Calculated properties

Within r²SCAN+rVV10, Ba₂ThS₆ [P4₂/nmc, No. 137] is found to have an occupied S 3p band center relative to the valence band maximum of -2.37 eV.